According to MACE-MPA-0 (machine-learned potential), LaTi<sub>2</sub>CoPd (space group No. 107) has a lowest optical phonon frequency at Γ (imaginary shown as negative) of 84.48 cm-1.